Calculated properties

Within r²SCAN, Cs2CuF4 (I4/mmm) is found to have a conventional cell volume (Z = 2) of 265.0 Å³ and a volume per atom of 18.93 Å³.

Within r²SCAN, RaGa(BO3)F2 (P63/m) is found to have a cell volume of 209.4 Å³ and a number of atoms in the cell of 16.

WCo (R-3m) was studied in CHGNet 0.3.0 (machine-learned potential), where its cell volume (hexagonal axes) equals 82.08 Å³, its number of formula units Z equals 3 and its volume per atom equals 13.68 Å³.

LuFeNO (P4/mmm) was studied in GGA-PBEsol, where its unit cell volume equals 45.72 Å³ and its number of atoms in the cell equals 4.

Within r²SCAN, xenotime YPO4 (I41/amd) is found to have a conventional cell volume (Z = 4) of 287.3 Å³ and a volume per atom of 11.97 Å³.

Within rigid-ion Morse (force field), SnSiO4 (Cc) (remark: doubtful: it relaxed to a cell whose proportions differ from the given one's by over 8%) is found to have a volume of the unit cell of 395.4 Å³ and a number of formula units Z of 4.

KYSe2 (C2/m) was studied in GGA-PBEsol (remark: doubtful: it relaxed to a cell whose proportions differ from the given one's by over 8%), where its unit cell volume (8 atoms) equals 228.3 Å³ and its volume per atom equals 28.54 Å³.

In2BiPO8 (Immm) was studied in Hartree-Fock, where its unit cell volume (Z = 2) equals 269.1 Å³.

Within revPBE, defect chalcopyrite CdIn2Se4 is found to have a volume of the unit cell (14 atoms) of 445.3 Å³ and a volume per atom of 31.81 Å³.

Within r²SCAN, Li2Cu3Zn (R-3m) is found to have a cell volume V (hexagonal axes, Z = 3) of 247.9 Å³.

YMo2N3 (P2/m) was studied in r²SCAN, where its unit-cell volume (18 atoms) equals 231.7 Å³ and its volume per atom equals 12.87 Å³.

CsAsCl4 (P21) was studied in r²SCAN, where its unit cell volume equals 404.4 Å³ and its number of atoms in the cell equals 12.

Within r²SCAN, Ge2Ta9S6 (P-62m) is found to have a unit cell volume of 307.5 Å³, a number of formula units Z of 1 and a volume per atom of 18.09 Å³.

W3NbMo2Pt2 (I212121) was studied in GGA-PBEsol, where its unit cell volume equals 495.7 Å³ and its number of formula units Z equals 4.

Within r²SCAN, Pt2InS3 (R-3m) is found to have a volume of the unit cell (hexagonal axes) of 784.8 Å³, a number of atoms in the cell of 36 and a volume per atom of 21.80 Å³.

Ta14O17 (I4/mmm) was studied in r²SCAN, where its volume of the conventional unit cell equals 852.5 Å³, its number of atoms in the cell equals 62 and its volume per atom equals 13.75 Å³.